First-principles data

[r2SCAN] ZnCrO4 [Cmcm]: mean Zn on-site force constant = 123 N/m, mean Cr on-site force constant = 974 N/m, mean O on-site force constant = 268 N/m
[r2SCAN] CaLaGa3S7 [P21]: mean Ca on-site force constant = 53 N/m, mean La on-site force constant = 97 N/m, mean Ga on-site force constant = 201 N/m, mean S on-site force constant = 135 N/m
[r2SCAN] InAlB2O6 [#148]: mean In on-site force constant = 254 N/m, mean Al on-site force constant = 295 N/m, mean B on-site force constant = 638 N/m, mean O on-site force constant = 366 N/m
[r²SCAN+rVV10] HgTe (mercury(II) telluride) [#154]: mean Hg on-site force constant = 71 N/m, mean Te on-site force constant = 93 N/m
[r²SCAN+rVV10] K2Se2 (dipotassium diselenide) [#189]: mean K on-site force constant = 34 N/m, mean Se on-site force constant = 80 N/m
[r2SCAN] AuLa4LiO8 [#65]: mean Li on-site force constant = 40 N/m, mean La on-site force constant = 202 N/m, mean Au on-site force constant = 458 N/m, mean O on-site force constant = 144 N/m
[r²SCAN+rVV10] SnBa2CsS4Cl [#140]: mean Cs on-site force constant = 32 N/m, mean Ba on-site force constant = 68 N/m, mean Sn on-site force constant = 249 N/m, mean S on-site force constant = 100 N/m, mean Cl on-site force constant = 37 N/m
[r²SCAN+rVV10] Sn(SCN)2 [P-1]: mean Sn on-site force constant = 103 N/m, mean C on-site force constant = 754 N/m, mean N on-site force constant = 602 N/m, mean S on-site force constant = 226 N/m
[r2SCAN] half-Heusler NiScSb: mean Sc on-site force constant = 138 N/m, mean Ni on-site force constant = 122 N/m, mean Sb on-site force constant = 170 N/m
[r²SCAN+rVV10] SnHgRb2Te4 [#121]: mean Rb on-site force constant = 29 N/m, mean Hg on-site force constant = 52 N/m, mean Sn on-site force constant = 148 N/m, mean Te on-site force constant = 74 N/m
[r2SCAN] BaZn3B2O6F2 [#147]: mean Ba on-site force constant = 74 N/m, mean Zn on-site force constant = 184 N/m, mean B on-site force constant = 621 N/m, mean O on-site force constant = 336 N/m, mean F on-site force constant = 78 N/m
[r2SCAN] ReBe22 [Fd-3m]: mean Re on-site force constant = 314 N/m, mean Be on-site force constant = 151 N/m